First-principles data

Formula; Space group; Case; Method; Remark; Result
Sn3TeSeS; P2_1/m; CB electrons; r2SCAN with spin–orbit coupling; The undoped crystal's own electrons and holes change the coefficient by 10 μV/K or more up to 10¹⁸ per cm³ at 600 K and up to 10¹⁹ at 900 K, and the second set's often at heavier doping and lower temperature too. Those values hang on the gap, and on giving electrons and holes the same relaxation time. r2SCAN usually makes a gap too narrow. HSE06 gives these bands a gap of 0.54 eV; "Seebeck coefficient at 900 K (doping 1e+18 per cm³) -146 μV/K; Seebeck coefficient at 900 K (doping 1e+19 per cm³) -226 μV/K; Seebeck coefficient at 900 K (doping 1e+20 per cm³) -140 μV/K"
inverse spinel Mg2SnO4; Imma; CB electrons; r2SCAN with spin–orbit coupling; -; "Seebeck coefficient at 900 K (doping 1e+18 per cm³) -495 μV/K; Seebeck coefficient at 900 K (doping 1e+19 per cm³) -299 μV/K; Seebeck coefficient at 900 K (doping 1e+20 per cm³) -126 μV/K"
Ba2Cu2TeSF2; P4mm; mobile holes (h⁺); HSE06 with spin–orbit coupling; -; "Seebeck coefficient at 900 K (doping 1e+18 per cm³) 654 μV/K; Seebeck coefficient at 900 K (doping 1e+19 per cm³) 456 μV/K; Seebeck coefficient at 900 K (doping 1e+20 per cm³) 265 μV/K; Seebeck coefficient at 900 K (doping 1e+21 per cm³) 118 μV/K"
Sc2(SO4)3; R-3c; CB electrons; HSE06 with spin–orbit coupling; The electrons are so heavy that they may hop rather than move in bands, which the calculation assumes; "Seebeck coefficient at 900 K (doping 1e+18 per cm³) -867 μV/K; Seebeck coefficient at 900 K (doping 1e+19 per cm³) -669 μV/K; Seebeck coefficient at 900 K (doping 1e+20 per cm³) -471 μV/K; Seebeck coefficient at 900 K (doping 1e+21 per cm³) -275 μV/K"
CuSnSeF; P4/nmm; mobile holes (h⁺); HSE06 with spin–orbit coupling; -; "Seebeck coefficient at 900 K (doping 1e+18 per cm³) 704 μV/K; Seebeck coefficient at 900 K (doping 1e+19 per cm³) 537 μV/K; Seebeck coefficient at 900 K (doping 1e+20 per cm³) 340 μV/K; Seebeck coefficient at 900 K (doping 1e+21 per cm³) 147 μV/K"
mullite-type PbAlO(BO3); -; CB electrons; r2SCAN with spin–orbit coupling; -; "Seebeck coefficient at 900 K (doping 1e+18 per cm³) -747 μV/K; Seebeck coefficient at 900 K (doping 1e+19 per cm³) -548 μV/K; Seebeck coefficient at 900 K (doping 1e+20 per cm³) -350 μV/K; Seebeck coefficient at 900 K (doping 1e+21 per cm³) -156 μV/K"
Cs2Ni3S4; P6_3/mmc; CB electrons; r2SCAN with spin–orbit coupling; The undoped crystal's own electrons and holes change the coefficient by 10 μV/K or more up to 10¹⁸ per cm³ at 900 K, and the second set's often at heavier doping and lower temperature too. Those values hang on the gap, and on giving electrons and holes the same relaxation time. r2SCAN usually makes a gap too narrow; "Seebeck coefficient at 900 K (doping 1e+18 per cm³) -585 μV/K; Seebeck coefficient at 900 K (doping 1e+19 per cm³) -574 μV/K; Seebeck coefficient at 900 K (doping 1e+20 per cm³) -383 μV/K; Seebeck coefficient at 900 K (doping 1e+21 per cm³) -184 μV/K"
BaCdAsF; P4/nmm; electrons; r2SCAN with spin–orbit coupling; -; "Seebeck coefficient at 900 K (doping 1e+18 per cm³) -518 μV/K; Seebeck coefficient at 900 K (doping 1e+19 per cm³) -323 μV/K; Seebeck coefficient at 900 K (doping 1e+20 per cm³) -146 μV/K"
alpha-LaS2; P21/c; holes; HSE06 with spin–orbit coupling; -; "Seebeck coefficient at 900 K (doping 1e+18 per cm³) 689 μV/K; Seebeck coefficient at 900 K (doping 1e+19 per cm³) 492 μV/K; Seebeck coefficient at 900 K (doping 1e+20 per cm³) 294 μV/K; Seebeck coefficient at 900 K (doping 1e+21 per cm³) 101 μV/K"
PtOF2; Pca21; holes; HSE06 with spin–orbit coupling; The holes are so heavy that they may hop rather than move in bands, which the calculation assumes; "Seebeck coefficient at 900 K (doping 1e+18 per cm³) 815 μV/K; Seebeck coefficient at 900 K (doping 1e+19 per cm³) 617 μV/K; Seebeck coefficient at 900 K (doping 1e+20 per cm³) 419 μV/K; Seebeck coefficient at 900 K (doping 1e+21 per cm³) 221 μV/K"
WO3; P-421m; holes; r2SCAN with spin–orbit coupling; -; "Seebeck coefficient at 900 K (doping 1e+18 per cm³) 798 μV/K; Seebeck coefficient at 900 K (doping 1e+19 per cm³) 602 μV/K; Seebeck coefficient at 900 K (doping 1e+20 per cm³) 405 μV/K; Seebeck coefficient at 900 K (doping 1e+21 per cm³) 218 μV/K"
beta-LiAsSe2; -; mobile holes (h⁺); HSE06 with spin–orbit coupling; -; "Seebeck coefficient at 900 K (doping 1e+18 per cm³) 680 μV/K; Seebeck coefficient at 900 K (doping 1e+19 per cm³) 525 μV/K; Seebeck coefficient at 900 K (doping 1e+20 per cm³) 329 μV/K; Seebeck coefficient at 900 K (doping 1e+21 per cm³) 148 μV/K"
palmierite (K2Pb(SO4)2); -; CB electrons; r2SCAN with spin–orbit coupling; -; "Seebeck coefficient at 900 K (doping 1e+18 per cm³) -794 μV/K; Seebeck coefficient at 900 K (doping 1e+19 per cm³) -596 μV/K; Seebeck coefficient at 900 K (doping 1e+20 per cm³) -397 μV/K; Seebeck coefficient at 900 K (doping 1e+21 per cm³) -194 μV/K"
PbZrO3; P4mm; mobile holes (h⁺); r2SCAN with spin–orbit coupling; -; "Seebeck coefficient at 900 K (doping 1e+18 per cm³) 679 μV/K; Seebeck coefficient at 900 K (doping 1e+19 per cm³) 481 μV/K; Seebeck coefficient at 900 K (doping 1e+20 per cm³) 290 μV/K; Seebeck coefficient at 900 K (doping 1e+21 per cm³) 147 μV/K"
K2U2O7; P21/c; holes; r2SCAN with spin–orbit coupling; -; "Seebeck coefficient at 900 K (doping 1e+18 per cm³) 749 μV/K; Seebeck coefficient at 900 K (doping 1e+19 per cm³) 554 μV/K; Seebeck coefficient at 900 K (doping 1e+20 per cm³) 356 μV/K; Seebeck coefficient at 900 K (doping 1e+21 per cm³) 162 μV/K"
Na3Sn2ClF6; R-3c; CB electrons; r2SCAN with spin–orbit coupling; -; "Seebeck coefficient at 900 K (doping 1e+18 per cm³) -701 μV/K; Seebeck coefficient at 900 K (doping 1e+19 per cm³) -503 μV/K; Seebeck coefficient at 900 K (doping 1e+20 per cm³) -306 μV/K; Seebeck coefficient at 900 K (doping 1e+21 per cm³) -121 μV/K"